First-principles data

| Formula | Symmetry | Method | Remark | Result |
|---|---|---|---|---|
| monoclinic Cu2ZnGa2Se2S3 | Cm | r2SCAN | - | volume of the unit cell 400.6 Å³; number of formula units Z 2 |
| tetragonal LaRh2PtB | P4/mmm | r2SCAN-L | - | volume of the conventional unit cell (Z = 1) 80.70 Å³ |
| rhombohedral Hf2W3Mn | R-3m | optPBE-vdW | - | volume of the unit cell (hexagonal axes, 18 atoms) 313.3 Å³ |
| cubic Sr2AuSb | Fm-3m | r2SCAN | - | unit cell volume 490.9 Å³; number of formula units Z 4 |
| cubic V3Ru | Fm-3m | r2SCAN | - | cell volume (16 atoms) 210.1 Å³ |
| cubic ScHfCu2 | Fm-3m | r2SCAN | - | unit cell volume 268.8 Å³; number of formula units Z 4 |
| monoclinic BaZrTiO5 | C2/c | PBEsol | - | volume of the conventional unit cell (32 atoms) 490.9 Å³ |
| rhombohedral CdInBiTe | R3m | SCAN+rVV10 | - | cell volume (hexagonal axes) 431.0 Å³; number of formula units Z 3 |
| KLaNb2O6 | P4/mmm | PBEsol | - | unit cell volume (Z = 1) 128.9 Å³ |
| cubic MgHf3As4 | Pm-3m | r2SCAN | - | volume of the unit cell (Z = 1) 159.3 Å³ |
| orthorhombic YLu3Ag2O4 | Amm2 | MACE-MPA-0 (machine-learned potential) | - | conventional cell volume (Z = 2) 356.2 Å³ |
| orthorhombic Ta6W5Rh | Immm | r2SCAN | - | unit cell volume 399.4 Å³; number of atoms in the cell 24 |
| orthorhombic CaAuZn | Pnma | r2SCAN+rVV10 | - | cell volume V 248.6 Å³; number of formula units Z 4 |
| ScS | P63/mmc | r2SCAN | - | unit cell volume 142.5 Å³; number of atoms in the cell 8 |
| Th3P4-type La3Te4 | - | rev-vdW-DF2 | - | conventional cell volume 891.2 Å³; number of formula units Z 4 |
| trigonal Ga2AlS4 | P-3m1 | r2SCAN+rVV10 | - | volume of the unit cell (Z = 2) 285.6 Å³ |
| trigonal zirconium diselenide | P-3m1 | GFN1-xTB (tight binding) | doubtful: it relaxed to a cell whose proportions differ from the given one's by over 8% | unit cell volume 73.41 Å³; number of atoms in the cell 3 |
| ReO3-type scandium fluoride | - | optB88-vdW | - | unit-cell volume (Z = 1) 66.04 Å³; volume per atom 16.51 Å³ |
| trigonal Fe3Co3Ni4 | P3m1 | EAM (force field) | - | unit cell volume 112.2 Å³; number of atoms in the cell 10 |
| Co3Ga4(PO4)6 | P-1 | r2SCAN+U | - | unit cell volume (Z = 1) 398.1 Å³; volume per atom 10.76 Å³ |
| FePt | Pmma | HSEsol | - | unit cell volume 55.66 Å³; number of atoms in the cell 4 |
| trigonal CsRbHfF6 | P3m1 | PET-MAD-S 1.6 (machine-learned potential) | - | volume of the unit cell (Z = 1) 164.5 Å³ |
| orthorhombic Mg2Zn2S3Se | Cmm2 | HSE06 | - | cell volume V 353.3 Å³; number of atoms in the cell 16; volume per atom 22.08 Å³ |
| tetragonal Ga2AlAs3 | I-4m2 | WC | - | cell volume V 277.8 Å³; number of atoms in the cell 12 |